{"formula": "RuCo", "sg": "R-3m", "xc": "LDA", "remark": "not the ground state; doubtful", "magnetic moment [μB/formula unit]": 0.44}
{"formula": "tetragonal CeC2", "sg": "#139", "xc": "r2SCAN+D3", "remark": "in its own antiferromagnetic order", "total magnetic moment per formula unit [μB]": 0.00}
{"formula": "KLaCuO2(CO3)", "sg": "#100", "xc": "r²SCAN", "magnetic moment [μB per formula unit]": 0.00}
{"formula": "TiWMoCo", "sg": "#44", "xc": "SCAN+rVV10", "remark": "another spin order may be lower", "total magnetic moment per formula unit [μB]": 1.35}
{"formula": "OsS2Br12", "sg": "#12", "xc": "HSE12s", "remark": "another spin order may be lower", "total magnetic moment [μB per formula unit]": 2.00}
{"formula": "CaGeP2S6", "sg": "#7", "xc": "r²SCAN", "magnetic moment [μB per formula unit]": 0.00}
{"formula": "Co3Ni4Ga5", "sg": "#25", "xc": "r²SCAN", "remark": "the magnetic order is undecided", "magnetic moment [μB/formula unit]": 5.18}
{"formula": "ScOsGe", "sg": "#189", "xc": "r²SCAN", "total spin moment per formula unit [μB]": 0.00}
{"formula": "K3Co2PaO6", "sg": "#12", "xc": "r2SCAN+U", "total spin moment [μB/formula unit]": 6.0}
{"formula": "CsFeRhF6", "sg": "#74", "xc": "r²SCAN", "remark": "another spin order may be lower", "total magnetic moment per formula unit [μB]": 4.00}
{"formula": "Cd2SeS", "sg": "#166", "xc": "r2SCAN+rVV10", "total spin moment per formula unit [μB]": 0.00}
{"formula": "CaAu6Si2", "sg": "#139", "xc": "r²SCAN", "total spin moment [μB/formula unit]": 0.00}
{"formula": "In3Se4", "sg": "R-3m", "xc": "r²SCAN", "magnetic moment [μB/formula unit]": 0.00}
{"formula": "VNbO4", "sg": "Pc", "xc": "SCAN", "remark": "another spin order may be lower", "net moment [μB/formula unit]": 2.00}
{"formula": "Ti4VGe3", "sg": "#140", "xc": "r²SCAN", "magnetic moment per formula unit [μB]": 0.00}
{"formula": "Y2CoAl", "sg": "#123", "xc": "PBEsol", "remark": "other calculations of this phase find no net moment", "total spin moment [μB/formula unit]": 0.62}
{"formula": "VO2F·H2O", "sg": "#7", "xc": "r2SCAN+rVV10", "magnetic moment [μB/formula unit]": 0.00}
{"formula": "CrCdGaF6", "sg": "#149", "xc": "r²SCAN", "remark": "another spin order may be lower", "net magnetisation [μB per formula unit]": 3.00}
{"formula": "LiB3O4F2", "sg": "#81", "xc": "rev-vdW-DF2", "total magnetic moment per formula unit [μB]": 0.00}
{"formula": "IrSiO4", "sg": "#4", "xc": "r²SCAN", "magnetic moment per formula unit [μB]": 0.00}
{"formula": "BaCdSi", "sg": "#187", "xc": "r²SCAN", "total spin moment [μB per formula unit]": 0.00}
{"formula": "SrCu2Si", "sg": "#63", "xc": "r²SCAN", "magnetic moment [μB/formula unit]": 0.00}
{"formula": "CrFePt6", "sg": "#123", "xc": "PBEsol", "remark": "other calculations of this phase find no net moment", "magnetic moment per formula unit [μB]": 7.04}
{"formula": "YPt2Tl", "sg": "#194", "xc": "r²SCAN", "net moment per formula unit [μB]": 0.00}